Computed values

| formula | symmetry | method | remark | net magnetic moment [μB/formula unit] |
|---|---|---|---|---|
| Ca2MgP2 | Pmc2_1, orthorhombic | HSE06 hybrid DFT | - | 0.00 |
| Pb2GaTaO6 | Fm-3m, cubic | r2SCAN meta-GGA | - | 0.00 |
| Sr2UMnO6 | Fm-3m | PBEsol+U | - | 5.0 |
| Ti3Ag5 | P4/mmm | r²SCAN+rVV10 | another spin order may be lower | 2.66 |
| BaNi8P4 | I4/m | r2SCAN meta-GGA | - | 0.00 |
| L21 VMn2Si | - | GGA-PBEsol | - | 0.75 |
| KLi2SbS4 | I-42m, tetragonal | r²SCAN+rVV10 | - | 0.00 |
| Sm3TiSb5 | P63/mcm | r2SCAN meta-GGA | 4f moments left out | 0.00 |
| monoclinic GaTe | C2/m, monoclinic | HSE06+D3 | - | 0.00 |
| ε-FeSi | P213 | revPBE+D3 | - | 0.00 |
| Mg2ZnO3 | C2/c | r²SCAN+rVV10 | - | 0.00 |
| NbBS | P-3m1, trigonal | r²SCAN+rVV10 | - | 0.00 |
| Cs2MnCl7 | I4/mmm, tetragonal | HSE06 hybrid DFT | the magnetic order is undecided | 0.00 |
| CaCoSi | P4/nmm, tetragonal | r²SCAN+rVV10 | - | 0.00 |
| LaLuF6 | P1, triclinic | r2SCAN meta-GGA | - | 0.00 |
| Na3LiGe2O6 | C2/m, monoclinic | r2SCAN meta-GGA | - | 0.00 |
| La3FeGaS7 | P6_3, hexagonal | r2SCAN meta-GGA | - | 0.00 |
| LaMnAsO6 | P312, trigonal | r2SCAN meta-GGA | - | 0.00 |
| Th2Ta4Al7 | R-3m | r2SCAN meta-GGA | - | 0.00 |
| AgScTe2 | P6_3mc, hexagonal | HSE06 hybrid DFT | - | 0.00 |
| InHf2SbTe2 | P-4m2, tetragonal | r²SCAN+rVV10 | - | 0.00 |
| TaNi2Te3 | P21/m | r²SCAN+rVV10 | - | 0.00 |
| Ag2Cr3Se5STe | P31m, trigonal | GGA-PBEsol | another spin order may be lower | 1.65 |
| MgCO3 | Pnma, orthorhombic | r²SCAN+rVV10 | - | 0.00 |
| Zr2Pd2GaSb | R3m, rhombohedral | r2SCAN meta-GGA | - | 0.00 |
| CoNiAs2 | P-3m1, trigonal | r2SCAN meta-GGA | the magnetic order is undecided | 0.00 |
| KSc3SnS6 | P2_1/m, monoclinic | r²SCAN+rVV10 | - | 0.00 |
| Mn2CoBGe | I4/mcm | GGA-PBE | another spin order may be lower | 2.27 |
| LiCr3O8 | Pnnm, orthorhombic | r²SCAN+U | - | 0.00 |
| CsMnInCl6 | P312, trigonal | HSE06 hybrid DFT | - | 5.00 |
| Na2SnF6 | P42/mnm | r2SCAN meta-GGA | - | 0.00 |
| cubic K3Sb | Fm-3m | r2SCAN meta-GGA | - | 0.00 |